Calculated properties

We ran r²SCAN+D3(BJ) on Al6Se5S [P3m1] and found that its volume of the unit cell (12 atoms) is 291.5 Å³.
When HfZr4N5 [R-3m] is calculated with r²SCAN, the volume of the unit cell (hexagonal axes, 30 atoms) is 364.2 Å³.
We ran r²SCAN+rVV10 on CoGa2Se3 [C2/m, monoclinic] and found that its conventional cell volume (24 atoms) is 525.8 Å³ and its volume per atom is 21.91 Å³.
When rock-salt yttrium(III) phosphide is calculated with PBE, the unit cell volume is 181.9 Å³ and the number of atoms in the cell is 8.
We ran PBEsol on PdPt4 [C2/m] and found that its unit-cell volume is 148.9 Å³ and its number of formula units Z is 2.
We ran HSE06 on SrYAl2 [Amm2, orthorhombic] (remark: doubtful: it relaxed to a cell whose proportions differ from the given one's by over 8%) and found that its unit cell volume (8 atoms) is 234.4 Å³.
When Ni4Au2CuAg2 [C2/m, monoclinic] is calculated with EAM (force field), the cell volume (Z = 2) is 252.2 Å³.
When Na6AsPS8 [Pm, monoclinic] is calculated with PBEsol, the cell volume V is 419.2 Å³ and the number of formula units Z is 1.
When Ir3NiSi2 [P-4m2, tetragonal] is calculated with PET-OMat-S (machine-learned potential), the unit cell volume is 87.02 Å³ and the number of formula units Z is 1.
We ran r²SCAN+rVV10 on In2SbSe [P4/mmm] and found that its unit cell volume (Z = 1) is 104.3 Å³ and its volume per atom is 26.07 Å³.
When Y4Ga3Sn [Pmm2, orthorhombic] is calculated with PET-OMat-S (machine-learned potential), the unit cell volume is 200.5 Å³ and the number of formula units Z is 1.
When VNi [P4/mmm] is calculated with WC, the unit cell volume (2 atoms) is 23.10 Å³.